When ordered In0.4Al0.6As0.4Sb0.6 [R3m, #160] is calculated with LC-ωPBE, the conventional cell volume (hexagonal axes) is 826.4 Å³ and the number of atoms in the cell is 30.
We ran r2SCAN meta-GGA on Co2Pt [Pnma, #62] and found that its conventional cell volume is 150.4 Å³ and its number of atoms in the cell is 12.
We ran r2SCAN+U on VO2 [F-43m] and found that its conventional cell volume (Z = 8) is 551.3 Å³.
When MgSiAsP [I2_12_12_1, #24] is calculated with r2SCAN meta-GGA, the conventional cell volume is 353.1 Å³ and the number of formula units Z is 4.
When MgCd2Te3 [I-4m2, #119] is calculated with GGA-PBE, the conventional cell volume is 427.8 Å³, the number of formula units Z is 2 and the volume per atom is 35.65 Å³.
When post-perovskite Ga2O3 is calculated with r2SCAN meta-GGA, the conventional cell volume (Z = 4) is 185.4 Å³.
We ran r2SCAN meta-GGA on Na2O [Fm-3m] and found that its conventional cell volume is 166.2 Å³ and its number of formula units Z is 4.
When Sc6ZnTe2 [P-62m, #189] is calculated with PET-OMat-S (machine-learned potential), the conventional cell volume is 203.1 Å³ and the number of formula units Z is 1.
When ordered Se3Br1.5Cl0.5 [P1, #1] is calculated with r2SCAN+D4, the conventional cell volume is 292.8 Å³, the number of atoms in the cell is 10 and the volume per atom is 29.28 Å³.
When PbVO3 [P4mm, #99] is calculated with r2SCAN+U, the conventional cell volume (Z = 1) is 68.50 Å³.
When A15 Mo3Pt [Pm-3n, #223] is calculated with optPBE-vdW, the conventional cell volume is 126.9 Å³ and the number of formula units Z is 2.
We ran r2SCAN meta-GGA on Co2TiSi [Fm-3m, #225] and found that its conventional cell volume is 186.6 Å³ and its number of atoms in the cell is 16.
We ran GGA-PBEsol on Cs6RbKAu4P4 [Cm, #8] and found that its conventional cell volume is 1034 Å³ and its number of formula units Z is 2.
When RbIF [I4/mmm, #139] is calculated with HSE06 hybrid DFT, the conventional cell volume is 375.4 Å³, the number of atoms in the cell is 12 and the volume per atom is 31.29 Å³.
When ZrPSe [P4/nmm, #129] is calculated with r2SCAN meta-GGA, the conventional cell volume (Z = 2) is 122.1 Å³.
We ran r2SCAN meta-GGA on HfNbSi2CGe3 [Cm] and found that its conventional cell volume is 271.2 Å³, its number of atoms in the cell is 16 and its volume per atom is 16.95 Å³.